DFT results

Sr3ZnAl3Ge2 (space group #189) by r²SCAN => volume of the conventional unit cell (9 atoms) 213.1 Å³
Ta2CoCuSn2 (space group #156) by PET-OMat-S (machine-learned potential) => volume of the conventional unit cell (Z = 1) 102.5 Å³, volume per atom 17.09 Å³
ThCo2H2 (space group #191) by SevenNet-0 (machine-learned potential) => volume of the conventional unit cell (5 atoms) 58.37 Å³
RbNaLa2Br8 (space group #10) by r²SCAN+rVV10 => volume of the conventional unit cell 447.5 Å³, number of formula units Z 1
MgNbCo2 (space group #123) by r²SCAN => volume of the conventional unit cell 58.76 Å³, number of formula units Z 1
NiOsB (space group #62) by r²SCAN => volume of the conventional unit cell (12 atoms) 119.8 Å³
BaCa4Bi2O2 (space group #25) by HISS+SOC => volume of the conventional unit cell 236.7 Å³, number of formula units Z 1, volume per atom 26.31 Å³
MgAg2Ga5 (space group #55) by r²SCAN => volume of the conventional unit cell 284.6 Å³, number of atoms in the cell 16